Calculated properties

HSE06 + SOC run on InCu2YO4 [P-3m1], valence-band holes finished: absolute Seebeck coefficient S(T = 900 K) at doping level N = 1e+18 cm⁻³ = 873 μV/K, absolute Seebeck coefficient S(T = 900 K) at doping level N = 1e+19 cm⁻³ = 675 μV/K, absolute Seebeck coefficient S(T = 900 K) at doping level N = 1e+20 cm⁻³ = 476 μV/K, absolute Seebeck coefficient S(T = 900 K) at doping level N = 1e+21 cm⁻³ = 278 μV/K
optB86b-vdW run on chalcopyrite AgAlSe2 [I-42d], Zn substituting for Ag, 1 in 10 (remark: doubtful: it includes the strain energy of another functional's geometry) finished: substitution energy E_sub = 0.52 eV
HSE06 run on Re3CrCaNa3B8P16 [R3m] finished: formation energy per atom = -0.44 eV/atom
r²SCAN shifted to the HSE06 gap run on AlBaNaS3 [Pnma] finished: long-wavelength refractive index = 2.04, ε∞ = 4.17, refractive index at 589 nm = 2.11, optical birefringence (λ → ∞) = 0.020, birefringence (λ = 589 nm) = 0.023, Vd = 23
r2SCAN run on Hf2Co3Cu4 [Fmmm] finished: magnitude of the Hf spin magnetic moment with spin-orbit coupling = 0.15 μ_B, magnitude of the Co spin magnetic moment with spin-orbit coupling = 1.50 μ_B, net spin moment with SOC = 3.45 μB per formula unit
r2SCAN run on SnAuCu [I4/mmm], +3% biaxial strain in the (001) plane finished: cell parameter a = 4.244 angstrom, cell length c = 12.38 angstrom, density ρ = 11.29 g/cm3, avg. NN distance rNN = 2.678 angstrom, shortest Cu nearest-neighbour distance = 2.651 angstrom, maximum distance from Cu to its first-shell neighbors = 3.001 angstrom
HSE06 run on In4ZnAs4S [R3m], on the lattice of ZnIn4P4S finished: theoretical band gap Eg = 0.83 eV
r²SCAN+U run on MoUMg2O6 [R3] finished: effective density of states for holes at room temperature = 1.2e+21 cm⁻³, VB1–VB2 splitting in the spin channel of the VBM = 0.02 eV, ΔE to VB top of opposite spin = 1.67 eV
r²SCAN+rVV10 run on K2CsI3 [Immm] finished: mean atomic volume = 47.7 Å^3/atom
PBEsol+DMFT run on Mo4ZrTa [F-43m], on the lattice of HfZrMo4 finished: theoretical band gap Eg = 0.00 eV
PBEsol run on SrBaLi2Sb2 [P-3m1] finished: elastic Debye temperature θD = 255.7 K
r²SCAN+rVV10 run on BaAsF [Cmcm] finished: rms displacement u_rms of Ba along [100] at T = 298 K = 0.094 angstrom, r.m.s. amplitude of vibration of barium parallel to the b axis at 298 K = 0.116 angstrom, rms vibrational amplitude of barium in the c direction at 298 K = 0.096 angstrom, rms displacement u_rms of As along [100] at T = 298 K = 0.128 angstrom, r.m.s. amplitude of vibration of arsenic parallel to the b axis at 298 K = 0.127 angstrom, rms vibrational amplitude of arsenic in the c direction at 298 K = 0.104 angstrom
GAM run on IrSiS [P21/c] finished: formation energy per atom = -0.33 eV/atom
r²SCAN+rVV10 run on hexagonal vanadium aluminum carbide (0001) on top of trigonal Ag2BaS2(0001) finished: shortest nearest-neighbor distance across the interface = 2.36 angstrom, interfacial dipole energy = 1.36 eV
r²SCAN + SOC run on Cu4Pt4Ni5 [I4/m] finished: theoretical maximum energy product = 24 kJ/m³, spin magnetisation = 0.35 T
r²SCAN+rVV10 run on glassy HfAlZrON (26.5 at.% Hf, 8.3 at.% Al, 3 at.% Zr, 43.5 at.% O and 18.7 at.% N) (remark: a learned potential made the glass) finished: cv (harmonic, 100 K) = 0.119 J g⁻¹ K⁻¹, cv (harmonic, 150 K) = 0.180 J g⁻¹ K⁻¹, cv (harmonic, 200 K) = 0.229 J g⁻¹ K⁻¹, cv (harmonic, 250 K) = 0.268 J g⁻¹ K⁻¹, cv (harmonic, 300 K) = 0.297 J g⁻¹ K⁻¹, cv (harmonic, 400 K) = 0.334 J g⁻¹ K⁻¹
r2SCAN run on CaLa8Ir4 [C2/m], (100) surface finished: work function Φ = 2.63 eV
HSE06 + SOC run on double perovskite MoZnBa2O6, n-type carriers finished: absolute Seebeck coefficient S(T = 300 K) at doping level N = 1e+18 cm⁻³ = -644 μV/K, absolute Seebeck coefficient S(T = 300 K) at doping level N = 1e+19 cm⁻³ = -446 μV/K, absolute Seebeck coefficient S(T = 300 K) at doping level N = 1e+20 cm⁻³ = -253 μV/K, absolute Seebeck coefficient S(T = 300 K) at doping level N = 1e+21 cm⁻³ = -93 μV/K
r2SCAN run on Ni5Ca [P6/mmm], (10-10) face, terminated by Ni over 2 Ni finished: work function Φ = 4.90 eV
r2SCAN run on Ag2Ca3 [P4/mbm] finished: Vzz(Ag) = -3.87 ×10²¹ V/m², (Vxx − Vyy)/Vzz at the Ag site = 0.25
r2SCAN run on TiP-type HfAs [P63/mmc] finished: √⟨u²⟩ per Cartesian component for Hf at 298 K = 0.071 angstrom, √⟨u²⟩ per Cartesian component for As at 298 K = 0.067 angstrom
r²SCAN+U run on AlCo7Cu8O16 [R-3m] finished: theoretical band gap Eg = 1.73 eV
r²SCAN + SOC run on RbVO8I2 [P-1], valence-band holes (remark: The holes are so heavy that they may hop rather than move in bands, which the calculation assumes) finished: peak τ-scaled power factor σS²/τ at room temperature = 3.1 ×10¹⁰ W/(m K² s), peak τ-scaled power factor σS²/τ at 600 K = 2.9 ×10¹⁰ W/(m K² s), peak τ-scaled power factor σS²/τ at 900 K = 4.0 ×10¹⁰ W/(m K² s)
r2SCAN run on barium aluminosilicate (BaAl2Si2O8) [P21/c], at 300 K finished: a-axis lattice thermal conductivity of a single 100 nm grain = 2.7 W m-1 K-1, intragranular κ_lat along the b axis (grain size 100 nm) = 2.4 W m-1 K-1, phonon thermal conductivity in the c direction inside one 100 nm grain = 2.3 W m-1 K-1